TASK predicts that a gold-for-zinc substitution in SnZnLi$_{2}$S$_{4}$ (Pc) (with 25% gold) has a net spin magnetic moment per cell of 1 μ_B and a maximum site-projected spin moment of 0.313 μ_B.